{"formula": "tetragonal MoNb3Ru2", "sg": "P4/mmm", "case": "uniaxial strain ε = +1.5% along [001]", "xc": "MS0", "strain energy [meV atom⁻¹]": 3.085, "uniaxial tensile stress (negative in compression) [GPa]": 4.489}
{"formula": "cubic NH3 (azane)", "sg": "P213", "xc": "r2SCAN+rVV10 and r2SCAN", "electron Fröhlich coupling constant": 1.40, "conduction-band polaron binding energy [meV]": 108, "electron polaron effective mass [m_e]": 0.65, "Fröhlich coupling constant α for holes": 4.31, "h⁺ polaron binding energy [meV]": 347, "hole polaron effective mass [m_e]": 14}
{"formula": "MnPd4PtP", "sg": "P4/mmm", "xc": "DFT-r2SCAN", "bulk modulus B_0 [GPa]": 182}
{"formula": "tetragonal CaGeK2O4", "sg": "I-4", "xc": "DFT-PBEsol", "remark": "without LO-TO splitting", "highest Γ-point phonon frequency [cm⁻¹]": 727}
{"formula": "Si (elemental silicon)", "case": "B on a lattice site next to the Si self-interstitial", "xc": "DFT-HSE06", "E_b (B_Si⁻ + Si_i²⁺ ⇌ (B_Si–Si_i)⁺, positive if bound) [eV]": 1.13, "E_b (B_Si⁻ + Si_i⁰ ⇌ (B_Si–Si_i)⁻, positive if bound) [eV]": 0.65}
{"formula": "triclinic AlAsGaIn2Sb3", "sg": "P1", "case": "+1% equibiaxial strain in (001)", "xc": "PET-MAD-S 1.6 (machine-learned potential)", "volume per atom [Å³/atom]": 30.5}
{"formula": "CsAg2F6", "sg": "R-3", "xc": "DFT-HSE06", "calculated energy gap [eV]": 1.29}
{"formula": "SrAlSiN3", "sg": "Cc", "xc": "DFT-HSE06", "magnetic moment per atom [Bohr magnetons per atom]": 0.00}